Calculations on Nb3SI4Br3 (P3m1) with r2SCAN+rVV10 yield an E_f of -0.96 eV atom⁻¹.

With r²SCAN, we obtain for MnCuZn6 (P4/mmm, #123) a net magnetization of 0.43 μ_B/atom.

Calculations on La6As3TeSe2 (C2/m, #12) with r2SCAN+rVV10 yield a Vzz at the Te nucleus of -1.55 ×10²¹ V/m², an asymmetry parameter η of the Te EFG tensor of 0.79, a Vzz at the Se nucleus of 0.55 ×10²¹ V/m² and an asymmetry parameter η of the Se EFG tensor of 0.90.

Calculations on CsKNaP (P-3m1, #164) with PBEsol (remark: doubtful: it relaxed to a cell whose proportions differ from the given one's by over 8%) yield a volume of 33.9 A^3/atom.

With r²SCAN, we obtain for Ba2Ni5Si4 (C2/m) a volume of 18.3 A^3/atom.

Calculations on Ir2S3 (Pbcn, #60) (at 600 K) with r²SCAN yield a lattice thermal conductivity κL of 12 W/m·K, a κ_lat without phonon-isotope scattering of 12 W/m·K, a lattice contribution to the thermal conductivity with 100 nm grains of 7.5 W/m·K, a lattice thermal diffusivity (D_lat) of 4.9 mm²/s, a constant-volume volumetric heat capacity ρc_v of 2.51 MJ/(m³ K) and a heat-capacity-weighted anharmonic linewidth (% of frequency) of 0.66.

Calculations on WAl2 (Cmcm) with r²SCAN yield a Vzz at the W nucleus of -26.3 ×10²¹ V/m² and an asymmetry parameter η of the W EFG tensor of 0.43.

Calculations on Pd4Pt2Bi (C2/m) with r²SCAN yield an average interband ε₂ between 800 and 2500 nm of 66.

Calculations on Ta2VFe5B2 (P4/mbm, #127) with r²SCAN yield a Vzz at the Ta nucleus of 10.3 ×10²¹ V/m², an asymmetry parameter η of the Ta EFG tensor of 0.18, a magnitude of CQ(Ta) of 790 MHz, a highest pure quadrupole resonance frequency of tantalum of 169 MHz, a Vzz at the V nucleus of -0.96 ×10²¹ V/m² and an asymmetry parameter η of the V EFG tensor of 0.00.

Calculations on RbCaF3 (Pm-3m, #221) with r²SCAN yield a static k value of 13.2.

With HSE06, we obtain for ordered Cd0.25Hg0.25Zn0.5Te (Cm, #8) a frequency of the lowest Γ-point optical mode (negative values denote imaginary frequencies) of 27.83 cm-1.

With r2SCAN with HSE06 band edges, we obtain for an As(i) center in chalcopyrite ZnSiAs2 (I-42d, #122) a (+/0) donor level above the valence band of 0.77 eV, a (+/0) donor level below the conduction band of 1.00 eV, a (0/-) acceptor level above the valence band of 1.06 eV and a (0/-) acceptor level below the conduction band of 0.71 eV.

Calculations on Hf migration by the interstitial mechanism in SiGe (ordered zinc-blende, charge +1, unpaired electrons: 3) with r²SCAN (remark: If the spin changes on the way, to 1 unpaired electrons, the barrier in r2SCAN could be as low as 1.88 eV; If the spin changes on the way, to 1 unpaired electrons, the barrier in HSE06 could be as low as 1.95 eV) yield a migration energy for three-dimensional diffusion of 2.15 eV.

Calculations on RbHSO4 (P21/c) with r²SCAN yield a C11 of 43.4 GPa, a C12 of 15.2 GPa, a C13 of 11.8 GPa, a C22 of 36.6 GPa, a C23 of 19.7 GPa and a C33 of 29.0 GPa.

With r2SCAN with HSE06 band edges, we obtain for a H(i) center in double perovskite Sr2ScTaO6 (P21/c, #14) a (+/-) transition level above the valence band of 4.12 eV and a (+/-) transition level below the conduction band of 0.97 eV.

With r²SCAN, we obtain for YNi2Sn (P63/mmc, #194) a Vzz at the Y nucleus of -3.86 ×10²¹ V/m², an asymmetry parameter η of the Y EFG tensor of 0.00, a Vzz at the Ni nucleus of -1.65 ×10²¹ V/m², an asymmetry parameter η of the Ni EFG tensor of 0.00, a magnitude of CQ(Ni) of 6.48 MHz and a highest pure quadrupole resonance frequency of nickel of 3.24 MHz.

With r²SCAN, we obtain for PuNi3-type NdIr3 a volume of 18.2 A^3/atom.

With r2SCAN+SOC, we obtain for HfNbCr (Imma, #74) an orbital contribution to the Cr magnetic moment with spins oriented along the a axis of -0.064 Bohr magnetons and a Cr orbital magnetic moment (spin quantization axis along c) of -0.047 Bohr magnetons.

With r2SCAN+SOC, we obtain for C10H8AgClN2 (C2/c) a S (undoped, highest-σ direction, 900 K) of 816 μV K⁻¹, an intrinsic S at T = 900 K along the principal axis with the second-largest σ of 130 μV K⁻¹ and an undoped Seebeck coefficient along the third-best conducting direction at 900 K of 152 μV K⁻¹.

With r2SCAN+rVV10, we obtain for Rh2VTe6 (C2/m, #12) an IE (monolayer) of 4.97 eV, a monolayer EA of 4.84 eV, a monolayer thickness excluding van der Waals radii of 3.50 Å, an interlayer d-spacing of the bulk of 6.49 Å and a shortest distance between atoms in adjacent layers of 3.74 Å.

With r2SCAN+SOC, we obtain for Lu3TlC (Pm-3m, #221) (remark: The undoped crystal's own electrons and holes change the coefficient by 10 μV/K or more up to 10²⁰ per cm³ at 300 K, up to 10²⁰ at 600 K and up to 10²¹ at 900 K, and the second set's often at heavier doping and lower temperature too. Those values, of which some even have their sign reversed, hang on the overlap, and on giving electrons and holes the same relaxation time. r2SCAN can close a real gap. HSE06 gives these bands no gap) an intrinsic carrier concentration ni at T = 300 K of 5e+19 cm^-3, an intrinsic carrier concentration ni at T = 600 K of 9.5e+19 cm^-3 and an intrinsic carrier concentration ni at T = 900 K of 1.8e+20 cm^-3.

Calculations on a Va(H)× center in LiBaOH (P4/nmm, #129) (32-atom cell) with r2SCAN+D3(BJ) yield a calculated maximum bandgap in the neighbourhood of the Fermi energy of 1.975 eV and a calculated HOMO-LUMO energy gap ΔEHL of 0.758 eV.

Calculations on BiInSe3 (R3m, #160) with r2SCAN+rVV10 with HSE06 band edges yield a p-type Fermi-level pinning energy relative to the valence band maximum of 0.00 eV and a depth of the n-type pinning level below EC of 0.13 eV.

With r²SCAN, we obtain for La2PdPt4As3 (P-4m2, #115) a real part ε1 of the complex permittivity for 633 nm light of 4.9 and an ε2 at 633 nm of 17.